Calculated properties

BaIr2Ga5 (Immm)
functional: PET-OMAD-S (machine-learned potential)
conventional cell volume: 317.0 Å³
number of formula units Z: 2

Mg15MoSi16O48 (Cm)
functional: r²SCAN
volume of the conventional unit cell: 1358 Å³
number of atoms in the cell: 160
volume per atom: 8.490 Å³

Mg3ZnSeS2Te (Fmm2)
functional: r²SCAN
unit cell volume (64 atoms): 1599 Å³

Ti2NbIn (P4/mmm)
functional: r²SCAN
unit cell volume (Z = 1): 73.16 Å³
volume per atom: 18.29 Å³

CoNi3Pd4 (R3m)
functional: EAM (force field)
unit cell volume (hexagonal axes, 24 atoms): 316.4 Å³

Pd5Mg (P-62m)
functional: r²SCAN
unit cell volume: 90.75 Å³
number of formula units Z: 1

Li2La8Si6O24(O2) (P3)
functional: r²SCAN
cell volume V (42 atoms): 573.3 Å³
volume per atom: 13.65 Å³

Pd4Pt5 (Immm)
functional: r²SCAN
volume of the unit cell (18 atoms): 271.8 Å³

Th7Te12 (P-6)
functional: r2SCAN+rVV10
unit cell volume: 591.3 Å³
number of formula units Z: 1

WRh2Al3 (P4/mmm)
functional: GGA-PBEsol
conventional cell volume: 82.54 Å³
number of atoms in the cell: 6
volume per atom: 13.76 Å³

Ag2InSbO5 (P4mm)
functional: r²SCAN
volume of the unit cell (Z = 1): 129.7 Å³

rock-salt MgSe (Fm-3m)
functional: GGA-PBE
volume of the unit cell: 167.0 Å³
number of formula units Z: 4

WSSe (P-3m1)
functional: rev-vdW-DF2
volume of the conventional unit cell: 115.7 Å³
number of atoms in the cell: 6
volume per atom: 19.28 Å³

RbKAu2SeS (Amm2)
functional: SCAN+rVV10
volume of the unit cell: 351.1 Å³
number of formula units Z: 2

Gd3Mg3In2Pb (P-62m)
functional: r2SCAN+rVV10
unit cell volume (Z = 1): 234.7 Å³
volume per atom: 26.08 Å³

LiCr2As2 (P-4m2)
functional: r²SCAN
unit cell volume (Z = 1): 98.85 Å³

ReTcTe4 (P-1)
functional: r2SCAN+rVV10
cell volume V: 310.1 Å³
number of formula units Z: 2

Li7O2Cl3 (I4/mmm)
functional: vdW-DF3-opt1
unit cell volume: 295.7 Å³
number of formula units Z: 2
volume per atom: 12.32 Å³

Ra2MgF6 (I4/mmm)
functional: PET-MAD-S 1.6 (machine-learned potential)
unit cell volume: 298.7 Å³
number of atoms in the cell: 18
volume per atom: 16.59 Å³

TaPbS2 (P-6m2)
functional: PET-OMat-S (machine-learned potential)
volume of the conventional unit cell: 89.10 Å³
number of atoms in the cell: 4

Ti3Ni5 (Im-3m)
functional: GGA-PBEsol
unit cell volume: 195.6 Å³
number of atoms in the cell: 16

LaN2 (C2/c)
functional: GGA-PBEsol
volume of the conventional unit cell (Z = 4): 169.9 Å³
volume per atom: 14.16 Å³

Ta6WRu5 (Immm)
functional: r²SCAN
conventional cell volume: 380.9 Å³
number of formula units Z: 2

NbS2 (P-3m1)
functional: vdW-DF-C09
unit cell volume (3 atoms): 55.20 Å³